{"formula": "wurtzite CdTe", "sg": "No. 186", "case": "Cr_Cd", "xc": "r2SCAN+rVV10 with HSE06 band edges", "full width at half maximum of the emission band at 300 K for electron capture at charge +1 [eV]": 0.22}
{"formula": "SrCa2O3", "sg": "No. 164", "case": "V_O, site 1b at 0 0 0.5", "xc": "r2SCAN with HSE06 band edges", "remark": "further charges may be stable", "full width at half maximum of the emission band at 300 K for electron capture at charge +2 [eV]": 0.56}
{"formula": "GeH2I2", "sg": "No. 12", "xc": "r2SCAN+rVV10", "cell volume per atom [Å^3/atom]": 27.9}
{"formula": "PtAu", "sg": "No. 166", "case": "on the lattice of PtPd", "xc": "PET-OMAD-S (machine-learned potential)", "lowest zone-centre optic mode frequency (negative when imaginary) [cm^-1]": 94.99}